We ran r2SCAN+rVV10 on Ga₄Ba₅Se₁₀ [Fmm2, no. 42] and found that its nearest neighbours (Ga–Se) is 2.35 Å and its nearest neighbours (Ba–Se) is 3.14 Å.

When SrBr₂·2H₂O [C2/m, no. 12] is calculated with r2SCAN+rVV10, the nearest neighbours (O–H) is 0.97 Å, the nearest neighbours (H–Br) is 2.37 Å and the nearest neighbours (Sr–O) is 2.47 Å.

When GaY₃OS [P2₁/m, no. 11] is calculated with r2SCAN meta-GGA, the nearest neighbours (Y–O) is 2.21 Å, the nearest neighbours (Y–S) is 2.78 Å and the nearest neighbours (Y–Ga) is 2.89 Å.

When Sn₃InLa₃ [C2/m, no. 12] is calculated with r2SCAN meta-GGA, the nearest neighbours (In–Sn) is 2.97 Å, the nearest neighbours (Sn–Sn) is 3.02 Å and the nearest neighbours (La–Sn) is 3.29 Å.

When C20H20CoN6O10 [P-1] is calculated with r2SCAN+rVV10, the nearest neighbours (O–H) is 0.98 Å, the nearest neighbours (N–H) is 1.02 Å, the nearest neighbours (C–H) is 1.07 Å, the nearest neighbours (O–N) is 1.23 Å, the nearest neighbours (C–O) is 1.26 Å and the nearest neighbours (C–N) is 1.33 Å.

We ran r2SCAN+U on PuCrCsO₆ [Imma, no. 74] and found that its nearest neighbours (Cr–O) is 1.79 Å, its nearest neighbours (Pu–O) is 1.95 Å and its nearest neighbours (Cs–O) is 3.15 Å.

We ran r2SCAN meta-GGA on ScNiC [P42/mmc] and found that its nearest neighbours (Ni–C) is 1.77 Å and its nearest neighbours (Sc–C) is 2.36 Å.

We ran r2SCAN+U on WHfMn₂O₈ [Cmmm, no. 65] and found that its nearest neighbours (W–O) is 1.90 Å, its nearest neighbours (Mn–O) is 1.92 Å and its nearest neighbours (Hf–O) is 2.05 Å.